formula; space group; method; result
AgCu₅; P6̄2m; BEEF-vdW; "unit cell volume 80.64 Å³; number of formula units Z 1"
perovskite rubidium copper trifluoride; I4/mcm; r2SCAN; unit-cell volume (20 atoms) 278.9 Å³
PtAlCrSe₄; P3̄m1; r²SCAN+rVV10; "cell volume 303.4 Å³; number of atoms in the cell 14"
MgScS₂; R3̄m; r²SCAN+D3(BJ)-ATM; "cell volume V (hexagonal axes) 209.2 Å³; number of formula units Z 3"
ψ-Au₃In₂; -; SevenNet-0 (machine-learned potential); "volume of the unit cell 111.6 Å³; number of atoms in the cell 5"
cubic gallium(III) antimonide; -; LDA; cell volume V (Z = 4) 222.2 Å³
ordered Ta₀.₇₅Nb₀.₂₅C; Pm3̄m; MACE-MPA-0 (machine-learned potential); "volume of the unit cell 89.94 Å³; number of atoms in the cell 8"
V₂W₃; R3̄m; HSE06; "unit cell volume (hexagonal axes) 220.0 Å³; number of formula units Z 3; volume per atom 14.66 Å³"